DFT results

compound	symmetry	functional	remark	energy relative to the Pm-3m structure [meV/atom]
Ti3In	Pmmn	HSE06	doubtful: it includes the strain energy of another functional's geometry	-40.30